First-principles data

According to r2SCAN, α-PbO2-type GeO2 (Pbcn) has a conventional cell volume (12 atoms) of 110.0 Å³. At the r2SCAN level, Ca3MgAg2 (P4/mmm) shows a conventional cell volume (6 atoms) of 162.9 Å³. At the HSE06 level, TaTi3Ge2 (I4mm) shows a conventional cell volume of 192.5 Å³ and a number of atoms in the cell of 12. According to r²SCAN+D4, C11H24Cl6Ga2Te2 (P-1) has a conventional cell volume (90 atoms) of 1178 Å³. According to vdW-DF-cx, WTaN2 (P3m1) has a conventional cell volume (4 atoms) of 49.25 Å³. At the PBEsol level, Cu3ZnAl2 (P4/mmm) shows a conventional cell volume of 75.96 Å³ and a number of atoms in the cell of 6. According to LDA, MnFePtNi (Pmmm) has a conventional cell volume of 47.07 Å³, a number of formula units Z of 1 and a volume per atom of 11.77 Å³. According to r2SCAN, WCrCo2B2 (Pmn21) has a conventional cell volume (12 atoms) of 115.8 Å³. At the r2SCAN level, PrCoSi (P4/nmm) shows a conventional cell volume (Z = 2) of 116.9 Å³. At the r2SCAN level, BaBe3O4 (P-62c) shows a conventional cell volume (Z = 2) of 172.6 Å³ and a volume per atom of 10.79 Å³. According to HISS, Ca8Rh (Fm-3m) has a conventional cell volume (36 atoms) of 1460 Å³. At the PET-OMat-S (machine-learned potential) level, ScFeIn (I4mm) shows a conventional cell volume (6 atoms) of 105.8 Å³. At the HSE06 level, MgZnSn2Sb4 (I-4) shows a conventional cell volume of 1591 Å³ and a number of formula units Z of 6. According to BEEF-vdW, ZrTeHBr (R3m) has a conventional cell volume (hexagonal axes, 12 atoms) of 274.1 Å³. According to SevenNet-0 (machine-learned potential), Mg3CdZn3O7 (R3m) has a conventional cell volume (hexagonal axes) of 544.5 Å³ and a number of formula units Z of 3. At the PET-OMat-S (machine-learned potential) level, YCuMg5 (P4/mmm) shows a conventional cell volume of 160.5 Å³, a number of atoms in the cell of 7 and a volume per atom of 22.93 Å³.